Computed values

Q: What does HSE06 give for C6Cs2FeN6Zn (Fm-3m)?
A: The theoretical smallest valence-to-conduction band separation at the same k-point is 6.16 eV and the theoretical Eg^SOC is 5.92 eV.

Q: What does HSE06 give for Cl6PbTl2V (P-1)?
A: The theoretical smallest valence-to-conduction band separation at the same k-point is 3.17 eV and the theoretical Eg^SOC is 2.67 eV.

Task: estimate the HSE06 result for Al4HgO7 (C2/c).
Answer: theoretical smallest valence-to-conduction band separation at the same k-point 3.89 eV, theoretical Eg^SOC 3.88 eV and theoretical minimum direct band gap with spin-orbit coupling 3.89 eV

Q: What does HSE06 give for wurtz-kesterite Ag2CdS4Sn?
A: The theoretical smallest valence-to-conduction band separation at the same k-point is 1.58 eV, the theoretical Eg^SOC is 1.57 eV and the theoretical minimum direct band gap with spin-orbit coupling is 1.57 eV.

Q: What does r2SCAN+U give for Cl6CrMnNa (P-31c)?
A: The theoretical smallest valence-to-conduction band separation at the same k-point is 2.29 eV.

Task: estimate the r2SCAN result for O9Ta3Y (P1).
Answer: theoretical smallest valence-to-conduction band separation at the same k-point 3.49 eV and theoretical Eg^SOC 3.43 eV

Task: estimate the HSE06 result for B2O6PuYb (R-3).
Answer: theoretical smallest valence-to-conduction band separation at the same k-point 1.40 eV

Q: What does HSE06 give for Cs3LaPu2Te6 (C2/m)?
A: The theoretical smallest valence-to-conduction band separation at the same k-point is 2.17 eV.

Task: estimate the HSE06 result for As2SSe2 (P-1).
Answer: theoretical smallest valence-to-conduction band separation at the same k-point 1.18 eV and theoretical Eg^SOC 1.10 eV
Experimentally, As2SSe2 (amorphous) has an optical gap of 1.62 eV (298 K, glass; edge at 15% transmission, 0.178 cm thick (absorption about 8 cm-1), optical transmission).

Task: estimate the HSE06 result for Ca3SnTe4 (P4/mmm).
Answer: theoretical smallest valence-to-conduction band separation at the same k-point 1.00 eV, mass per unit volume 4.78 g/cm^3 and energy above the convex hull of competing phases 10 meV/atom

Task: estimate the HSE06 result for C12H14N2O4S (Pc).
Answer: theoretical smallest valence-to-conduction band separation at the same k-point 3.95 eV and theoretical Eg^SOC 3.78 eV

Q: What does HSE06 give for Pr3CBr5 (C2/m) (remark: 4f levels left out)?
A: The theoretical smallest valence-to-conduction band separation at the same k-point is 2.88 eV and the theoretical Eg^SOC is 2.73 eV.